Computed values

Zn$_{2}$ZrTiSn$_{2}$O$_{10}$ (Cm, No. 8); DFT-HSE06; conventional cell volume: 409.6 Å³; number of formula units Z: 2
ZnRh2O4 (Fd-3m); DFT-PBE; conventional cell volume: 639.8 Å³; number of atoms in the cell: 56
USnTe$_{4}$ (Imm2, No. 44); r2SCAN+rVV10; conventional cell volume: 403.2 Å³; number of formula units Z: 2
thallium(I) hexafluoroarsenate (R-3, No. 148); PET-MAD-S 1.6 (machine-learned potential); conventional cell volume (hexagonal axes): 365.5 Å³; number of atoms in the cell: 24; volume per atom: 15.23 Å³
Ba₂YMn₃O₈ (P4/mmm, #123); DFT-r2SCAN; conventional cell volume (14 atoms): 176.5 Å³; volume per atom: 12.61 Å³
Ce$_{3}$Mn$_{2}$N$_{6}$ (I4/mmm, No. 139); DFT-r2SCAN; conventional cell volume: 272.4 Å³; number of formula units Z: 2
W$_{9}$Au$_{3}$C$_{8}$ (P-6m2, No. 187); DFT-r2SCAN; conventional cell volume: 235.0 Å³; number of atoms in the cell: 20
moganite (silicon(IV) oxide); PBEsol+D3(BJ); conventional cell volume (36 atoms): 405.6 Å³
Au$_{5}$Al$_{12}$Si (C2/m, No. 12); DFT-r2SCAN; conventional cell volume: 647.3 Å³; number of atoms in the cell: 36
MnAs$_{2}$O$_{6}$ (P-31m, No. 162); SevenNet-0 (machine-learned potential); conventional cell volume (Z = 1): 99.08 Å³
KBiSn2O6 (R3); PET-MAD-S 1.6 (machine-learned potential); conventional cell volume (hexagonal axes): 405.7 Å³; number of formula units Z: 3
In$_{2}$Ga$_{2}$SnTe$_{4}$ (C2, No. 5); r2SCAN+rVV10; conventional cell volume: 597.1 Å³; number of formula units Z: 2; volume per atom: 33.17 Å³
Rb$_{2}$AgAlCl$_{6}$ (Fm-3m, No. 225); DFT-PBEsol; conventional cell volume: 996.7 Å³; number of atoms in the cell: 40
Pb$_{2}$WO$_{5}$ (Pnma, No. 62); PET-OMat-S (machine-learned potential); conventional cell volume (32 atoms): 485.0 Å³
YPd$_{2}$Al$_{3}$ (P6/mmm, No. 191); DFT-r2SCAN; conventional cell volume (Z = 1): 104.6 Å³
germanium (C2/m, No. 12); GFN1-xTB (tight binding); conventional cell volume: 402.5 Å³; number of atoms in the cell: 16